Computed values

When monoclinic Y2RhGa3 [Cm] is calculated with PBEsol, the formation energy per atom is -0.8 eV/atom.
When hexagonal LaAuAs [P6_3/mmc] is calculated with r²SCAN, the formation energy per atom is -1.1 eV/atom.
We ran r2SCAN+rVV10 on trigonal GeO2(10-10) on orthorhombic Si2N2O(100) and found that its minimum interfacial distance is 1.64 Å.
We ran r2SCAN+rVV10 on PtP2S6 [C2] (at 600 K) and found that its cutoff frequency for 50% of the phonon heat transport is 46 cm-1 and its cutoff frequency for 90% of the phonon heat transport is 83 cm-1.
When monoclinic Cs2LaYSe4 [P2/m] is calculated with r2SCAN + SOC, the E_g (r2SCAN+SOC) is 2.20 eV.
When Se on S's site next to interstitial H in 2H-MoS2 [P63/mmc] is calculated with r²SCAN, the ε(0/+) − E_v is 0.72 eV and the acceptor ionization energy (-/0) is 0.82 eV.
We ran r2SCAN with HSE06 band edges on the N(O) defect in monoclinic AgPO3 [P2_1/c] (Wyckoff position 4e (0.43, 0.63, 0.29), at the chemical potential limit most favorable to the defect) (remark: further charges may be stable) and found that its defect formation energy at the valence band maximum (q = 0) is 2.82 eV and its defect formation energy at the valence band maximum (q = -1) is 4.06 eV.
When tetragonal CoCuAs [P4/nmm] is calculated with r²SCAN, the zz component of the Co electric-field-gradient tensor in its principal axis system is -0.23 ×10²¹ V/m², the EFG asymmetry parameter η at the Co site is 0.00, the abs(C_Q) for Co is 2.37 MHz, the highest NQR transition frequency for Co is 0.509 MHz, the zz component of the Cu electric-field-gradient tensor in its principal axis system is -2.94 ×10²¹ V/m² and the EFG asymmetry parameter η at the Cu site is 0.00.
We ran r²SCAN on m-LaVO4 and found that its specific heat (300 K) is 0.449 J/g·K.
We ran PBEsol on rhombohedral Sn2Zn3S3Se2 [R3m] and found that its atomic volume is 25 Å³ per atom.
When Ga4SbBi3 [R3m] (+3.38% shear strain between [1-100] and [0001]) is calculated with r²SCAN, the average nearest-neighbour interatomic distance is 2.705 Å.
When orthorhombic Sc3As2Se [Immm] is calculated with anisotropic Eliashberg theory in r2SCAN, the T_c (anisotropic Eliashberg, r2SCAN, any SOC correction included) is 0.0 K.